Computed values

[DFT (r2SCAN)] GeHfNi5 [P4/mmm]: abs. cross section per particle volume (small sphere in water, 400–700 nm) = 12 μm²/μm³, abs. cross section per particle volume (small sphere in water, 700–1350 nm) = 2.4 μm²/μm³
[PBEsol+U] O8PSc2V [I-4m2], at 1.5 GPa: hole effective mass (harmonic mean over directions) = 4.906 m_0
[r2SCAN+rVV10] GaSSeTl [C2/m], +3% uniaxial strain along [100]: lowest zone-centre optic mode frequency (negative when imaginary) = 35.52 cm⁻¹
[HSE06+SOC] In0.0625Al0.625Ga0.3125As0.8125P0.1875/In0.125Al0.0625Ga0.8125As on GaAs(001): band offset CBM(In0.125Al0.0625Ga0.8125As) − CBM(In0.0625Al0.625Ga0.3125As0.8125P0.1875) = -0.305 eV, band offset VBM(In0.0625Al0.625Ga0.3125As0.8125P0.1875) − VBM(In0.125Al0.0625Ga0.8125As) = -0.460 eV, calculated band gap Eg of In0.0625Al0.625Ga0.3125As0.8125P0.1875 = 1.952 eV, calculated band gap Eg of In0.125Al0.0625Ga0.8125As = 1.188 eV
[DFT (r2SCAN)] ScMgAu2Ga2 [P-3m1]: Vzz(Sc) = 0.10 ×10²¹ V/m², EFG asymmetry (Sc) = 0.00, magnitude of CQ(Sc) = 0.524 MHz, max. NQR freq. (Sc) = 0.112 MHz, Vzz(Mg) = -0.68 ×10²¹ V/m², EFG asymmetry (Mg) = 0.00
[DFT (r2SCAN)] CoGaNi2 [P4/mmm], -3% uniaxial strain along [001]: lowest zone-centre optic mode frequency (negative when imaginary) = 178.0 cm⁻¹
[DFT (r2SCAN)] O11P2W2 [Pnma]: modulus of rigidity (G) = 40.7 GPa, Young's modulus = 95.2 GPa, Poisson's ratio = 0.17, crystal density = 5.06 g cm⁻³, bulk modulus (K) = 38.4 GPa, A^U = 2.0
[r2SCAN with HSE06 band edges] Au2BaO8Sr4 [I4/mmm], Sr-site vanadium, in the growth that favours it most: defect formation energy at mid-gap = 5.26 eV
[DFT (r2SCAN)] BiCa2Pd6Sb [C2/m]: product of resistivity and electron mean free path along the least favourable axis = 44.8 ×10⁻¹⁶ Ω m²
[DFT (r2SCAN)] zinc metagermanate ilmenite, Zn-site Pd (PdZn), 1 in 8: energy of substitution = 3.4 eV
[r2SCAN+rVV10] Ce3Rb3Se8Th [R-3m]: number of electrons in occupied 5f states per Th atom = 0.6, VBM-referenced center of mass of the occupied Th 5f partial DOS = -2.09 eV, number of electrons in occupied 4p states per Se atom = 4.7, VBM-referenced center of mass of the occupied Se 4p partial DOS = -2.63 eV
[r2SCAN+rVV10] O7SeTe2 [Pmn21]: highest lattice vibrational frequency = 933 cm⁻¹, frequency of the uppermost LO branch as q → 0 = 933 cm⁻¹, average phonon frequency ⟨ω⟩ = 369 cm⁻¹, Debye temperature from the mean lattice vibrational frequency = 707 K, widest gap in the phonon density of states = 87 cm⁻¹, ZPE = 68.6 meV/atom
[DFT (r2SCAN)] Ni4Rh [I4/m]: total magnetic moment per atom = 0.8 μB/atom
[r2SCAN with HSE06 band edges] W3Hf on amorphous HfSiO4 (remark: a learned potential made the glass; doubtful): Schottky barrier height for holes = 4.813 eV
[hybrid DFT (HSE06)] NiIn31Te16S32 [Cm]: calculated bandgap energy = 0.8 eV
[r2SCAN+SOC] FePtSb2Ti2 [I-42d] (remark: The undoped crystal's own electrons and holes change the coefficient by 10 μV/K or more up to 10¹⁹ per cm³ at 900 K, and the second set's often at heavier doping and lower temperature too. Those values hang on the gap, and on giving electrons and holes the same relaxation time. HSE06 gives these bands a gap of 1.55 eV): undoped electrical conductivity over relaxation time along the a axis at 600 K = 0.00079 ×10¹⁸ per Ω m s, undoped electrical conductivity over relaxation time along the a axis at 900 K = 0.039 ×10¹⁸ per Ω m s, intrinsic c-axis conductivity per unit relaxation time (σc/τ) at T = 600 K = 0.00054 ×10¹⁸ per Ω m s, intrinsic c-axis conductivity per unit relaxation time (σc/τ) at T = 900 K = 0.022 ×10¹⁸ per Ω m s
[r2SCAN+rVV10] ZrP [Fm-3m]: formation energy = -1.5 eV/atom
[DFT (r2SCAN)] AuBa5Ni [C2/c]: Ba-5d N(EF) per eV per Ba atom = 0.59, Ni-3d N(EF) per eV per Ni atom = 0.12, Au-5d N(EF) per eV per Au atom = 0.021
[DFT (r2SCAN)] NiY4Zn3 [P4/mmm]: incompressibility = 70 GPa
[r2SCAN+rVV10] C16H13NO3 [P-1]: formation energy = -0.2 eV/atom
[hybrid DFT (HSE06)] BrCl5Cs2Ni [I4mm], +2.4% biaxial strain in the (001) plane: calculated lowest direct band-gap energy E_dir = 1.831 eV, strain energy = 1.604 meV/atom, average in-plane stress (tensile positive) = 0.373 GPa
[DFT-PBEsol] Ge4NdRh6 [P-6m2]: reflectance at 589 nm = 52.40 %, real part of the complex refractive index at 589 nm = 3.475, extinction coefficient k at 589 nm = 3.029, real part of the complex refractive index at 193 nm = 1.855, extinction coefficient k at 193 nm = 1.972
[r2SCAN+SOC] GaAs [P42/mnm], holes (remark: The undoped crystal's own electrons and holes change the coefficient by 10 μV/K or more up to 10¹⁸ per cm³ at 900 K, and the second set's often at heavier doping and lower temperature too. Those values hang on the gap, and on giving electrons and holes the same relaxation time. r2SCAN usually makes a gap too narrow. HSE06 gives these bands a gap of 1.24 eV): peak relaxation-time-normalized power factor at 300 K with S at least 100 μV K⁻¹ in absolute value = 4.7 ×10¹⁰ W/(m K² s), peak relaxation-time-normalized power factor at 600 K with S at least 100 μV K⁻¹ in absolute value = 15 ×10¹⁰ W/(m K² s)
[DFT (r2SCAN)] MgTb2 [I4/mmm] (remark: metallic, and in good metals electrons carry most of the heat): B/G = 1.71, longitudinal sound velocity = 3.22 km/s, sound velocity vT (shear mode) = 1.85 km/s, average speed of sound = 2.05 km/s, Debye temperature θD = 198 K, minimum phonon thermal conductivity = 0.40 W/(m K)
[DFT (r2SCAN)] a-Nd2O3/GaN gate stack (remark: a learned potential made the glass): density of the insulating layer = 6.47 g cm⁻³, electronic dielectric constant of the gate insulator = 4.08
[optB88-vdW] ordered In0.25Ga0.5Al0.25Sb [P-42m]: lowest zone-centre optic mode frequency (negative when imaginary) = 29.70 cm⁻¹
[DFT (r2SCAN)] CeHf7O16 [P-1], at 300 K: κL along a = 5.4 W/(m K), κ_lat (b axis) = 5.0 W/(m K), κph ∥ c = 4.6 W/(m K)
[DFT (r2SCAN)] ZrFe5Si3 [P21/m], (101) surface: surface formation energy = 2.2 J m-2
[r2SCAN+U] BrCeO3Ti [C2/m]: formation energy = -3.3 eV/atom
[r2SCAN+U] CrGe2O8Pa [I-4m2]: mean Bader atomic volume of chromium = 8.4 Å³, mean Bader atomic volume of protactinium = 14.2 Å³, mean Bader atomic volume of germanium = 8.0 Å³, mean Bader atomic volume of oxygen = 13.4 Å³
[PBEsol+U] manganese monoxide [R-3m], -1.2% biaxial strain in the (0001) plane: total magnetic moment per atom = 0.0 μB/atom
[DFT (r2SCAN)] fluorite-type PtAl2 [Fm-3m], neutral Al vacancy, Al-rich: formation energy before geometry optimization = 2.53 eV, change in total magnetization = 0.0 μB